First-principles data

## La4GePTe2 [P2/m]
r2SCAN+rVV10 results
states at Fermi level with spin-orbit coupling: 0.31 per eV per atom

## RhPd₂Pt [P6₃/mmc, hexagonal]
r²SCAN results
mean interband ε2 from 800 to 2500 nm: 82